DFT results

- MnZr in #227: r²SCAN free-carrier plasma frequency 1.06 eV, r.m.s. Fermi speed 1.07 ×10⁵ m/s, resistivity–mean free path product (ρλ) 51.9 ×10⁻¹⁶ Ω m², spin polarization of the current 19 %
- ordered Sr₀.₅Ca₁.₅NI in #156: r²SCAN N 2p PDOS per atom integrated over occupied states 4.9, centroid of the occupied N 2p PDOS (E_VBM = 0) -0.40 eV, I 5p PDOS per atom integrated over occupied states 5.7, centroid of the occupied I 5p PDOS (E_VBM = 0) -3.08 eV
- Ti2Be17 in R-3m: r²SCAN avg. Bader vol. (Ti) 10.6 Å^3, avg. Bader vol. (Be) 4.2 Å^3
- ordered GeS₁.₂₅Te₀.₇₅ in #156: r2SCAN+D3(BJ) mean atomic volume 22.4 Å^3/atom
- Np₂RbSbS₈ in #8: r2SCAN+rVV10 energy above the hull (EAH) 0.0 meV atom⁻¹, cohesive energy 4.43 eV per atom, density 5.10 g/cm3, E_form (SOC) -1.242 eV per atom
- Bi₂CoSc₆ in #189: r²SCAN Co spin moment magnitude (with SOC) 1.10 μ_B, total spin mag. moment incl. SO coupling 3.30 μB per formula unit
- D024 Pd₃Zr: r²SCAN mean vibrational wavenumber of the Zr sublattice 152 cm^-1, mean vibrational wavenumber of the Pd sublattice 143 cm^-1
- FeSc in #221: r²SCAN formation enthalpy 0.11 eV per atom